{"formula": "ThOsH6", "sg": "R-3m", "case": "189Os Mössbauer spectrum", "xc": "DFT-r2SCAN", "δ(Os) relative to the ¹⁸⁹Ir source [mm/s]": -0.34}
{"formula": "F13H15O19Zn16", "sg": "P1", "xc": "DFT-r2SCAN", "calculated density [g/cm^3]": 4.74, "energy above the convex hull of competing phases [meV per atom]": 54, "cohesive energy [eV atom⁻¹]": 3.62}
{"formula": "In2MnS2Se2", "sg": "R3m", "xc": "r²SCAN+rVV10", "maximum local spin magnetic moment μ_spin within a sphere [μB]": 4.09}
{"formula": "orthorhombic LaO4Ta", "case": "Ta self-interstitial", "xc": "r²SCAN with HSE06 band edges", "remark": "further charges may be stable; The perfect crystal gains by a distortion that a defect or a carrier set off in another calculation, so it is probably unstable at 0 K, and these numbers are for the undistorted form", "N_unpaired (q = +5)": 0.00, "N_unpaired (q = +4)": 1}
{"formula": "ordered Mg0.2Cd0.8Te", "sg": "R3m", "case": "F dopant on a Te site, 3a site at x = 0, y = 0, z = 0.35, growth conditions giving the lowest defect formation energy", "xc": "r²SCAN+rVV10 with HSE06 band edges", "formation energy (EF = Eg/2) [eV]": 1.83}
{"formula": "ordered Mg0.5Zn1.5Ir", "sg": "Cmmm", "xc": "DFT-r2SCAN", "interband ε2 at 3 eV": 8.7, "interband ε2 at 5 eV": 11}
{"formula": "Pd4Si2Sr", "sg": "P42/mnm", "xc": "rVV10", "density of states within about 0.4 eV of the Fermi energy [states/eV per atom]": 0.466}
{"formula": "(100)-oriented IrNb5 surface", "sg": "Cmmm", "xc": "DFT-r2SCAN", "work function Φ [eV]": 4.42}